formula; space group; method; remark; result
CuAlOSe; P4/nmm; r2SCAN; -; net moment 0.00 μB per formula unit
VFe4; Fmmm; PBEsol; other calculations of this phase find no net moment; magnetic moment 7.70 μB/formula unit
Co2InGe; Fm-3m; PBEsol; -; total spin moment 1.32 μB per formula unit
Sc6Co3In2Ga; Cmmm; optB88-vdW; another spin order may be lower; net moment 1.67 μB per formula unit
Li5Sr3Ag2; P4/mbm; r2SCAN; -; net moment 0.00 μB per formula unit
InAl2N3; Cmc21; LDA; -; net moment per formula unit 0.00 μB
Ru2Se3S; R-3; r²SCAN+rVV10; -; magnetic moment 0.00 μB/formula unit
Ca3HgO4; C2/m; r²SCAN+rVV10; -; magnetic moment 0.00 μB/formula unit
Si4CH3Cl; P3; HSE06+D3; -; magnetic moment 0.00 μB/formula unit
ZrCo6Ge6; P6/mmm; PBE; -; net moment 0.00 μB per formula unit
FeIn4; Im-3m; r2SCAN; another spin order may be lower; net moment per formula unit 2.09 μB
Nd2InTl; P4/mmm; PBEsol+U; another spin order may be lower; total spin moment 8.41 μB per formula unit